DFT results

Crystal & Space group & Method & Result \\
\hline
Cu$_5$O$_4$F & P-1, triclinic & DFT-r2SCAN & unit cell volume (Z = 2) 247.6 Å³ \\
AuScO$_2$ & R-3m, rhombohedral & DFT-PBEsol & unit cell volume (hexagonal axes, 12 atoms) 162.5 Å³ \\
Fe$_5$Mo$_3$ & Im-3m, cubic & DFT-PBE & cell volume 209.2 Å³; number of atoms in the cell 16; volume per atom 13.08 Å³ \\
Ga5P2As3 & Imm2 & DFT-PBEsol & conventional cell volume 432.1 Å³; number of atoms in the cell 20 \\